Compound, Symmetry, Case, Theory, Remark, Result, measured
MnNiAl2, P4/mmm, -, "r2SCAN, quasi-harmonic to first order, at constant pressure, with the electrons' part, if any", -, r2SCAN isobaric heat capacity at 300 K 92.0 J/(mol K), -
V4Pd, Fmmm, -, PBEsol+DMFT, -, Sommerfeld coefficient γ 18.040 mJ/(mol K²), -
cubic TiC, -, uniaxial [110] strain of -0.5%, PBEsol+DMFT, -, Sommerfeld coefficient γ 0.686 mJ/(mol K²), "unstrained TiC (B1 (NaCl type), Fm-3m): Sommerfeld coefficient 0.51 mJ/(mol K²)"
Ti4CO, I41md, -, r2SCAN, -, energy above the ground-state hull 5 meV/atom; cohesive energy 6.25 eV per atom; Fermi-level density of states 0.35 per eV per atom; Sommerfeld constant without mass enhancement 4.92 mJ/(mol K²); volumetric mass density 4.82 g/cm³, -
Cr2As, P4/nmm, -, r2SCAN, -, S_vib at 50 K 7.5 J/(mol K); S_vib at 100 K 30.0 J/(mol K); S_vib at 200 K 69.6 J/(mol K); S_vib at 298 K 96.9 J/(mol K); S_vib at 600 K 147.6 J/(mol K); S_vib at 1000 K 185.4 J/(mol K), -
LaZn3Ge, Cmcm, -, r2SCAN, -, energy above the ground-state hull 0.0 meV/atom; cohesive energy 2.98 eV per atom; Fermi-level density of states 0.30 per eV per atom; Sommerfeld constant without mass enhancement 3.55 mJ/(mol K²); volumetric mass density 7.05 g/cm³, -
"W–Pd–N glass (56 at.% W, 5 at.% Pd and 39 at.% N)", -, -, r2SCAN, a learned potential made the glass, DOS(E_F) 0.39 per eV per atom; bare band specific-heat coefficient γ_b 1.12 ×10⁻⁴ k_B/K per atom, -
TiZn6, R-3m, -, r2SCAN, -, energy above the ground-state hull 26 meV/atom; cohesive energy 2.05 eV per atom; Fermi-level density of states 0.48 per eV per atom; Sommerfeld constant without mass enhancement 7.84 mJ/(mol K²); volumetric mass density 6.90 g/cm³, -
Mg3Ir4Al7, C2/m, -, r2SCAN, -, energy above the ground-state hull 75 meV/atom; cohesive energy 4.86 eV per atom; Fermi-level density of states 0.31 per eV per atom; Sommerfeld constant without mass enhancement 10.4 mJ/(mol K²); volumetric mass density 7.40 g/cm³; spin-orbit-corrected formation energy per atom -0.650 eV per atom, -
MgHf8, I4/mmm, -, r2SCAN, -, energy above the ground-state hull 72 meV/atom; cohesive energy 5.78 eV per atom; Fermi-level density of states 0.74 per eV per atom; Sommerfeld constant without mass enhancement 15.75 mJ/(mol K²); volumetric mass density 12.01 g/cm³; spin-orbit-corrected formation energy per atom 0.070 eV per atom, -
La4C5, Pbam, -, r2SCAN, -, energy above the ground-state hull 4 meV/atom; cohesive energy 6.28 eV per atom; Fermi-level density of states 0.46 per eV per atom; Sommerfeld constant without mass enhancement 9.63 mJ/(mol K²); volumetric mass density 5.73 g/cm³, -
RbHg2F8, P-1, -, r2SCAN, -, energy above the ground-state hull 0.0 meV/atom; cohesive energy 2.33 eV per atom; Fermi-level density of states 0.36 per eV per atom; Sommerfeld constant without mass enhancement 9.5 mJ/(mol K²); volumetric mass density 6.08 g/cm³; spin-orbit-corrected formation energy per atom -1.561 eV per atom, -
Y3NiIn5, P-62m, -, PBEsol+DMFT, -, Sommerfeld coefficient γ 7.938 mJ/(mol K²), -
VPd6Cu, P4/mmm, -, r2SCAN, -, energy above the ground-state hull 8 meV/atom; cohesive energy 4.34 eV per atom; Fermi-level density of states 0.92 per eV per atom; Sommerfeld constant without mass enhancement 17.36 mJ/(mol K²); volumetric mass density 10.93 g/cm³, -
ZrRh6Ga5, Cmmm, -, r2SCAN, -, energy above the ground-state hull 7 meV/atom; cohesive energy 5.17 eV per atom; Fermi-level density of states 0.27 per eV per atom; Sommerfeld constant without mass enhancement 7.7 mJ/(mol K²); volumetric mass density 10.3 g/cm³, -
La2Ag15In2, R-3m, -, r2SCAN, -, energy above the ground-state hull 53 meV/atom; cohesive energy 3.06 eV per atom; Fermi-level density of states 0.52 per eV per atom; Sommerfeld constant without mass enhancement 23.4 mJ/(mol K²); volumetric mass density 9.16 g/cm³, -
Zn2Ni12CuAg, Cmmm, -, PBEsol+DMFT, -, Sommerfeld coefficient γ 183.8 mJ/(mol K²), -
antifluorite Rb2Se, Fm-3m, -, r2SCAN+rVV10, -, heat capacity at constant volume (50 K) 49.8 J/(mol K); heat capacity at constant volume (100 K) 66.9 J/(mol K); heat capacity at constant volume (200 K) 72.6 J/(mol K); heat capacity at constant volume (298 K) 73.8 J/(mol K); heat capacity at constant volume (600 K) 74.7 J/(mol K); heat capacity at constant volume (1000 K) 74.7 J/(mol K), "heat capacity 74.7 J/(mol K) (powder, 298.15 K, from fit to data at 310-800 K, differential scanning calorimetry)"
CaAg2Au2, I4/mmm, -, r2SCAN, -, energy above the ground-state hull 56 meV/atom; cohesive energy 3.34 eV per atom; Fermi-level density of states 0.35 per eV per atom; Sommerfeld constant without mass enhancement 4.10 mJ/(mol K²); volumetric mass density 10.14 g/cm³; spin-orbit-corrected formation energy per atom -0.402 eV per atom, -
PrV2O6(IO3), Pbcm, -, r2SCAN, -, heat capacity at constant volume (50 K) 46 J/(mol K); heat capacity at constant volume (100 K) 114 J/(mol K); heat capacity at constant volume (200 K) 196 J/(mol K); heat capacity at constant volume (298 K) 240 J/(mol K); heat capacity at constant volume (600 K) 295 J/(mol K); heat capacity at constant volume (1000 K) 313 J/(mol K), -
CuMnVS4, Imma, -, r2SCAN, -, heat capacity at constant volume (50 K) 28.0 J/(mol K); heat capacity at constant volume (100 K) 83.3 J/(mol K); heat capacity at constant volume (200 K) 138.6 J/(mol K); heat capacity at constant volume (298 K) 156.8 J/(mol K); heat capacity at constant volume (600 K) 170.1 J/(mol K); heat capacity at constant volume (1000 K) 172.9 J/(mol K), -
ZrNiSi4, R-3m, -, PET-OMAD-S (machine-learned potential), -, minimum optical phonon frequency ω_min at the Γ point (imaginary modes negative) 135.8 cm^-1; coefficient of linear expansion at 300 K averaged over the three principal axes 8.900 ×10⁻⁶ K⁻¹; CTE perpendicular to c at 300 K 7.277 ×10⁻⁶ K⁻¹; c-axis coefficient of thermal expansion (CTE) at 300 K 12.15 ×10⁻⁶ K⁻¹; mean Gruneisen parameter ⟨γ⟩ (300 K) 1.520; Cp (300 K) 130.50 J/(mol K), -
MoAlB4, Immm, -, r2SCAN, -, energy above the ground-state hull 43 meV/atom; cohesive energy 5.88 eV per atom; Fermi-level density of states 0.27 per eV per atom; Sommerfeld constant without mass enhancement 3.84 mJ/(mol K²); volumetric mass density 5.38 g/cm³, -
TiV6Mo5, Cmmm, -, r2SCAN, -, energy above the ground-state hull 24 meV/atom; cohesive energy 5.17 eV per atom; Fermi-level density of states 0.89 per eV per atom; Sommerfeld constant without mass enhancement 25.1 mJ/(mol K²); volumetric mass density 8.00 g/cm³, -